Calculated properties

## cubic Sr2HgGe [Fm-3m], temperature: 300
Boltzmann equation in PET-MAD, on a structure that the potential relaxed and DFT didn't results
average phonon linewidth as a percentage of frequency at 300 K from a BTE calculation with a machine learning potential (MLP): 11.62 %

## orthorhombic Rb2Li14Pb3O14 [Immm], missing Rb atom (v(Rb))
r2SCAN with HSE06 band edges results
remark: further charges may be stable
N_unpaired (q = 0): 1
N_unpaired (q = -1): 0.00

## non-crystalline Si0.63Al0.32Ca0.05O1.79
r2SCAN+rVV10 results
remark: a learned potential made the glass
κ_min (Cahill-Pohl, 300 K): 1.1 W m⁻¹ K⁻¹
high-temperature minimum thermal conductivity (Cahill model): 1.2 W m⁻¹ K⁻¹
longitudinal acoustic (LA) sound velocity vLA: 6.08 km s⁻¹
transverse speed of sound: 3.53 km s⁻¹

## orthorhombic Sr3Al2N4 [Pnna], neutral missing N atom (v(N))
DFT (r2SCAN) results
vacancy-induced change in total magnetic moment: 1 μB

## BaCaZn17 [R3m]
DFT (r2SCAN) results
average Bader charge of Ba: 1.07 e
average Bader charge of Ca: 1.38 e
average Bader charge of Zn: -0.14 e

## hexagonal Y3Mg2Cu3 [P6_3/mcm]
DFT (r2SCAN) results
net magnetization: 0.04 μ_B/atom

## orthorhombic SbP2O6 [Cmcm]
DFT (r2SCAN) results
unscreened free-carrier plasma energy ħω_p: 1.80 eV
minimum principal-axis bare plasma energy ħω_p,min: 0.11 eV
lowest bulk plasmon energy: 1.68 eV
interband absorption onset energy: 3.78 eV
extent of the optically clear region above the plasmon energy: 2.09 eV
solar absorptance αs (opaque): 78 %

## Li2SnGeSe3S [Cm], +1.6% biaxial strain in the (100) plane
DFT (r2SCAN) results
E_strain: 2.722 meV per atom
average in-plane stress (tensile positive): 1.114 GPa

## monoclinic Na2CeCu2Te4 [C2/m]
r2SCAN+rVV10 results
nearest-neighbour Cu–Te distance: 2.64 Å
nearest-neighbour Ce–Te distance: 3.06 Å
nearest-neighbour Na–Te distance: 3.22 Å

## Sr19Ca [P4/mmm]
DFT (r2SCAN) results
Sr 4d projected DOS at the Fermi level (states/eV per Sr atom): 0.54
Ca 3d projected DOS at the Fermi level (states/eV per Ca atom): 0.34

## MgRh14Ir [P4/mmm]
DFT (r2SCAN) results
color coordinate L*: 92
a* (CIELAB colour): 0.00
b* (CIELAB color): 5
C*: 5

## trigonal Ba3SrBi2O9 [P-3m1], holes
r2SCAN with spin–orbit coupling results
remark: The undoped crystal's own electrons and holes change the coefficient by 10 μV/K or more up to 10¹⁸ per cm³ at 600 K and up to 10²⁰ at 900 K, and the second set's often at heavier doping and lower temperature too. Those values, of which some even have their sign reversed, hang on the gap, and on giving electrons and holes the same relaxation time. r2SCAN usually makes a gap too narrow
Seebeck coefficient α for a doping density of 1e+18/cm³ at 900 K: -269 μV/K
Seebeck coefficient α for a doping density of 1e+19/cm³ at 900 K: 104 μV/K
Seebeck coefficient α for a doping density of 1e+20/cm³ at 900 K: 445 μV/K
Seebeck coefficient α for a doping density of 1e+21/cm³ at 900 K: 260 μV/K

## hexagonal Zn3Ga2N4 [P6_3/mmc]
the learned potential PET-MAD, at its own relaxed structure and not DFT's results
V0 (MLIP-relaxed structure): 11.56 Å³/atom
formation energy ΔEf with structures relaxed and evaluated by a machine-learned interatomic potential: -0.256 eV per atom
formation energy with respect to competing phases, with relaxations and energies from the same ML interatomic potential: 63 meV per atom

## CaSb3 [C2/m]
r2SCAN+rVV10 results
unscreened free-carrier plasma energy ħω_p: 2.50 eV
minimum principal-axis bare plasma energy ħω_p,min: 1.43 eV
lowest bulk plasmon energy: 14.32 eV
solar absorptance αs (opaque): 49 %
fraction of daylight transmitted by a 10-nm-thick film: 15 %
spectral width of the hyperbolic regime: 0.04 eV

## triclinic C5H13N3O3 [P-1]
r2SCAN+rVV10 results
conduction-band effective mass: 25.00 m0

## orthorhombic CaY2S4 [Cmcm]
DFT (r2SCAN) results
rate of change of the band gap with pressure: -44.3 meV/GPa
calculated bandgap volume deformation potential αV: 3.04 eV
calculated rate of change of the minimum vertical gap with the natural logarithm of volume: 2.64 eV
B: 68.6 GPa